Computed values

| Compound | Space group | Method | Remark | Net moment [μB/formula unit] |
|---|---|---|---|---|
| hexagonal lithium phosphide | P63/mmc | r²SCAN+rVV10 | - | 0.00 |
| W-phase Zn2MgY | - | DFT (r2SCAN) | - | 0.00 |
| MoLaF7 | Pmmn | r²SCAN+rVV10 | - | 0.00 |
| GaIr2Mn | Fm-3m | HSE12 | other calculations of this phase find no net moment | 4.40 |
| CrCdSe2 | R3m | WC | another spin order may be lower | 4.0 |
| HfNb2AlC2 | P63/mmc | DFT (r2SCAN) | - | 0.00 |
| wolframite-type iron vanadate | P2/c | r²SCAN+U | - | 0.00 |
| Th2GeTe | R-3m | DFT (r2SCAN) | - | 0.00 |
| Sr3H2(BH4)2F2 | P21/c | DFT (r2SCAN) | - | 0.00 |
| AuSrH | P4/nmm | hybrid DFT (HSE06) | - | 0.00 |
| NiAg2Ba2O2Se2 | I4/mmm | DFT (r2SCAN) | - | 0.00 |
| Co6CuPd | Pmm2 | DFT (r2SCAN) | another spin order may be lower | 11.17 |
| NdGa2Sb | P4/mmm | DFT-PBEsol | another spin order may be lower | 3.34 |
| BaSrCa2Au | P4/mmm | DFT (r2SCAN) | - | 0.24 |
| GaInF4 | Cmcm | DFT (r2SCAN) | - | 0.00 |
| GaVF6 | P-1 | DFT-PBEsol | another spin order may be lower | 2.0 |
| GaInPt | F-43m | DFT (r2SCAN) | - | 0.00 |
| IrBa2O4 | P2/m | PBEsol+SOC | - | 0.45 |
| ZnNi2O4 | I41/a | PBEsol+U | - | 2.00 |
| Ni4CuAg4 | C2/m | DFT (r2SCAN) | another spin order may be lower | 2.38 |
| MoCuTeO6 | P-421m | r²SCAN+rVV10 | - | 1.00 |
| Cs2GeTe3 | C2/m | r²SCAN+rVV10 | - | 0.00 |
| InBiTeO6 | P312 | DFT (r2SCAN) | - | 0.00 |
| Au2CeBr6 | C2/c | r²SCAN+rVV10 | - | 0.00 |